First-principles data

r2SCAN+rVV10 gives LaCoSi in P4/nmm a cell volume of 118.3 Å³ and a number of formula units Z of 2.